Simulation summary

- monoclinic HfSn$_2$GeN$_4$ (Cm, No. 8), +1% [010] uniaxial strain: DFT-PBEsol minimum optical phonon frequency ω$_{min}$ at the Γ point (imaginary modes negative) 78.17 cm-1, average high-frequency dielectric constant 9.765, directionally averaged long-wavelength refractive index 3.125